## Sn4PtNi2 (R-3m)
DFT (r2SCAN) results
ΔH_f: -0.31 eV/atom

## BaBF5 (Pmn2_1)
hybrid DFT (HSE06) results
ΔH_f: -3.55 eV/atom

## VTi2Si2 (P4/mbm)
WC results
remark: doubtful: it includes the strain energy of another functional's geometry
ΔH_f: -0.75 eV/atom

## Nb2ZnTe4 (F-43m)
r²SCAN+rVV10 results
ΔH_f: -0.39 eV/atom

## GaVBr4 (C2/m)
r²SCAN+U+rVV10 results
ΔH_f: -0.93 eV/atom

## PdTiGe (P-62m)
DFT (PBEsol) results
ΔH_f: -0.75 eV/atom

## C10H11BrO (P2_1)
r²SCAN+rVV10 results
ΔH_f: -0.15 eV/atom

## Cu2TeSe (R3m)
DFT (r2SCAN) results
ΔH_f: -0.12 eV/atom

## IrLa3Se2 (Fddd)
r²SCAN+rVV10 results
ΔH_f: -1.77 eV/atom

## Pb4Mn (Im-3m)
MACE-MPA-0 (machine-learned potential) results
ΔH_f: 0.28 eV/atom

## Al16Zn8MnW6V (Pm)
r²SCAN+rVV10 results
ΔH_f: -0.15 eV/atom

## PtNbTa2 (P4_2/mmc)
DFT (r2SCAN) results
ΔH_f: -0.46 eV/atom